DFT results

HSE06 run on CoPS (Pmn21, #31) finished: volume of the unit cell (Z = 2) = 79.98 Å³
r2SCAN run on Al5Ru4Ge (Cmmm, #65) finished: volume of the unit cell = 270.3 Å³, number of atoms in the cell = 20, volume per atom = 13.52 Å³
r2SCAN run on Sc2CuPS2 (R3m, #160) finished: volume of the unit cell (hexagonal axes, Z = 3) = 330.7 Å³
r2SCAN run on Cu3Ag2 (R-3m, #166) finished: volume of the unit cell (hexagonal axes) = 223.7 Å³, number of formula units Z = 3